Simulation summary

| Formula | Symmetry | Functional | Result |
|---|---|---|---|
| Sr$_3$Rh$_2$Sb$_4$ | C2/m | r2SCAN+rVV10 | Im ε$_{inter}$ at ħω = 3 eV 9.3; Im ε$_{inter}$ at ħω = 5 eV 6.8 |
| W$_6$AlSi | Pm-3 | r2SCAN | Im ε$_{inter}$ at ħω = 0.5 eV 41; Im ε$_{inter}$ at ħω = 0.75 eV 45; Im ε$_{inter}$ at ħω = 1 eV 37; Im ε$_{inter}$ at ħω = 1.25 eV 20; Im ε$_{inter}$ at ħω = 1.5 eV 19; Im ε$_{inter}$ at ħω = 2 eV 27 |
| Ta$_2$Fe$_3$Sn | P6$_3$/mmc | r2SCAN | Im ε$_{inter}$ at ħω = 0.5 eV 72; Im ε$_{inter}$ at ħω = 0.75 eV 60; Im ε$_{inter}$ at ħω = 1 eV 48; Im ε$_{inter}$ at ħω = 1.25 eV 34; Im ε$_{inter}$ at ħω = 1.5 eV 29; Im ε$_{inter}$ at ħω = 2 eV 21 |
| HfRh$_4$Zn$_3$ | R-3m | r2SCAN | Im ε$_{inter}$ at ħω = 3 eV 15; Im ε$_{inter}$ at ħω = 5 eV 9.0 |
| Y$_6$Cu$_5$ | Immm | r2SCAN | Im ε$_{inter}$ at ħω = 3 eV 6.4; Im ε$_{inter}$ at ħω = 5 eV 7.5 |
| HfTaN | P3m1 | r2SCAN | Im ε$_{inter}$ at ħω = 3 eV 13; Im ε$_{inter}$ at ħω = 5 eV 7.9 |
| La$_2$Pd$_6$Si | Immm | r2SCAN | Im ε$_{inter}$ at ħω = 0.5 eV 67; Im ε$_{inter}$ at ħω = 0.75 eV 55; Im ε$_{inter}$ at ħω = 1 eV 30; Im ε$_{inter}$ at ħω = 1.25 eV 24; Im ε$_{inter}$ at ħω = 1.5 eV 24; Im ε$_{inter}$ at ħω = 2 eV 16 |
| HfPt$_2$Cu | Pmmn | r2SCAN | Im ε$_{inter}$ at ħω = 0.5 eV 21; Im ε$_{inter}$ at ħω = 0.75 eV 25; Im ε$_{inter}$ at ħω = 1 eV 23; Im ε$_{inter}$ at ħω = 1.25 eV 19; Im ε$_{inter}$ at ħω = 1.5 eV 24; Im ε$_{inter}$ at ħω = 2 eV 20 |
| Zr$_2$MnFe$_3$ | P6$_3$/mmc | r2SCAN | Im ε$_{inter}$ at ħω = 3 eV 16; Im ε$_{inter}$ at ħω = 5 eV 11 |
| Hf2ZnN | Cmcm | r2SCAN | Im ε$_{inter}$ at ħω = 3 eV 15; Im ε$_{inter}$ at ħω = 5 eV 6.2 |
| RhIrCu | P4/nmm | r2SCAN | Im ε$_{inter}$ at ħω = 3 eV 15; Im ε$_{inter}$ at ħω = 5 eV 5.6 |
| ZrTi3Pd2 | P4mm | r2SCAN | Im ε$_{inter}$ at ħω = 3 eV 10; Im ε$_{inter}$ at ħω = 5 eV 9.2 |